When the (001) surface of La2Mo2O9 (P1) is calculated with r²SCAN+rVV10, the γ$_{surf}$ is 0.70 J m-2. We ran r²SCAN on the (116) face of tetragonal Al$_{2}$Pd$_{5}$Gd (I4/mmm, No. 139) and found that its γ$_{surf}$ is 1.61 J m-2. We ran PET-OMat-S (machine-learned potential) on the (110) face of cubic InPdRhY (F$\bar{4}$3m, No. 216) (7.0 Å thick layer) and found that its γ$_{surf}$ is 0.95 J m-2. When the (110) face of rock-salt gallium telluride (Fm$\bar{3}$m, No. 225) (10.2 Å thick layer) is calculated with GGA-PBEsol, the γ$_{surf}$ is 0.50 J m-2. When the (10$\bar{1}$1) face of hexagonal BeOs$_{3}$Zr$_{3}$Si$_{2}$ (P$\bar{6}$2m, No. 189) is calculated with r²SCAN, the γ$_{surf}$ is 2.73 J m-2. We ran MACE-MPA-0 (machine-learned potential) on the (11-20) surface of MgYPt2Si2 (P-3m1) (6.3 Å film) and found that its γ$_{surf}$ is 1.28 J m-2. When the (110) face of α-Sn$_{3}$Co (top layer Sn, then Sn and Co) is calculated with r²SCAN, the γ$_{surf}$ is 0.72 J m-2. We ran r²SCAN on the (01$\bar{1}$2) face of rhombohedral Al$_{3}$Zn$_{2}$CuO$_{8}$ (R$\bar{3}$m, No. 166) and found that its γ$_{surf}$ is 1.57 J m-2. When the (110) face of tetragonal ordered LaP$_{0.5}$As$_{0.5}$ (P4/mmm, No. 123) (6.0 Å thick layer) is calculated with PET-OMat-S (machine-learned potential), the γ$_{surf}$ is 0.54 J m-2. When the (1$\bar{1}$1) face of triclinic P$_{4}$O$_{7}$Se (P$\bar{1}$, No. 2) is calculated with r²SCAN+rVV10, the γ$_{surf}$ is 0.14 J m-2. We ran r²SCAN on the (101) face of tetragonal ZnLi$_{2}$SiTe$_{4}$ (I$\bar{4}$2m, No. 121) and found that its γ$_{surf}$ is 0.30 J m-2. We ran GGA-PBEsol on the (11$\bar{2}$0) face of rhombohedral Co$_{3}$Rh$_{2}$ (R$\bar{3}$m, No. 166) (10.3 Å thick layer) and found that its γ$_{surf}$ is 2.60 J m-2. We ran r²SCAN on the (101) face of orthorhombic PbAu$_{5}$K$_{3}$ (Imma, No. 74) and found that its γ$_{surf}$ is 0.38 J m-2. When the (001) surface of BaCaGaF7 (P2/c) (ending in 3 F over Ba) is calculated with r²SCAN, the γ$_{surf}$ is 0.34 J m-2. When the (100) face of tetragonal Al$_{2}$Pd$_{5}$U (I4/mmm, No. 139) is calculated with r²SCAN, the γ$_{surf}$ is 1.53 J m-2. When the (10$\bar{1}$) face of monoclinic barium trimolybdate (BaMo$_{3}$O$_{10}$) (P2$_{1}$/c, No. 14) (top layer 2 O, then O, Mo, MoO, O, half a layer of O, Ba, O, Mo, 2 O, O, 2 O, O and Mo, pattern: 1 of 2 that end so) is calculated with r²SCAN, the γ$_{surf}$ is 0.35 J m-2.